Computed values

As₂Se₃ (space group C2/m); a learned potential, harmonic, on a structure that the potential relaxed and DFT didn't; lowest optical phonon at Γ (negative if imaginary) by a learned potential: 46 cm⁻¹; highest phonon at Γ without the LO shift by a learned potential: 254 cm⁻¹; lowest phonon among the waves that double the cell (negative if imaginary) by a learned potential: 26 cm⁻¹; most imaginary phonon (negative, or 0 if there is none) by a learned potential: 0 cm⁻¹; top of the phonon spectrum by a learned potential: 302 cm⁻¹; mean phonon frequency by a learned potential: 136 cm⁻¹